Calculated properties

Formula	Space group	Theory	Net moment per formula unit [μB]
Ba3IrNiO9Ru	#164	r²SCAN	1.00